Calculated properties

Crystal & Symmetry & Theory & Result \\
\hline
La$_4$CoPdN$_4$ & Cmmm & r²SCAN & volume of the conventional unit cell 351.8 Å³; number of atoms in the cell 20; volume per atom 17.59 Å³ \\
RbSmGaH7 & P2/c & r²SCAN & unit-cell volume 535.6 Å³; number of formula units Z 4 \\
Mg$_2$HfAs & Pm & r2SCAN+rVV10 & unit cell volume 1696 Å³; number of atoms in the cell 80 \\
TlSr$_2$RhNb$_2$O$_9$ & P-3m1 & r²SCAN & unit cell volume (15 atoms) 192.3 Å³ \\